Calculated properties

YPd5Al2 (I4/mmm), (101) surface, ending in Pd over Pd and Al and, on the other side, ending in Pd over Al, Pd and Y | r²SCAN | mean specific surface energy 1.69 J/m^2 | directionally averaged mean tensile surface stress f 1.4 N/m
Ba₂Nb₅O₉ (P4/mmm), (100) surface plane, Ba₂NbO₄ termination above Nb₄O₅ and, on the other side, Nb₄O₅ termination above Ba₂NbO₄ | r²SCAN | mean specific surface energy 1.33 J/m^2 | directionally averaged mean tensile surface stress f 2.4 N/m